Compound & Symmetry & Functional & Longitudinal sound velocity v_l (polycrystalline) [km s⁻¹] & Polycrystalline transverse sound velocity [km s⁻¹] & Debye temperature from elastic constants [K] \\
\hline
Co₃Ni₂Pt₃ & Immm & DFT (PBEsol) & 5.172 & 2.754 & 396.4 \\
ordered Cd₀.₂₅Zn₀.₇₅Se₀.₂₅Te₀.₅S₀.₂₅ & Pm & DFT (PBEsol) & 3.954 & 2.043 & 231.0 \\